| crystal | symmetry | theory | μe in the photodiode [cm²/Vs] | photodiode hole mobility μh [cm²/Vs] |
|---|---|---|---|---|
| CuMg2GaSe4 | #121 | AMSET (on r2SCAN's bands) | 388.4 | 13.0 |
| Ca3ZnO4 | #8 | AMSET (on r2SCAN's bands) | 41.0 | 3.2 |
| BaMoTeO5F2 | P21/c | AMSET (on r2SCAN's bands) | 1.1 | 3.2 |
| CaPo | Fm-3m | AMSET (on r2SCAN's bands) | 58.3 | 73.4 |
| Bi4(P2Se6)3 | P21/c | AMSET (on r2SCAN's bands) | 3.3 | 3.3 |